With r²SCAN, we obtain for Pt6Si5 in P2_1/m, No. 11 a share of the positive part of the expansion at 300 K that modes with a negative Grüneisen parameter cancel, by r2SCAN of 2 % and a mean linear thermal expansion at 300 K in the full quasi-harmonic approximation by r2SCAN of 9.4 10⁻⁶/K.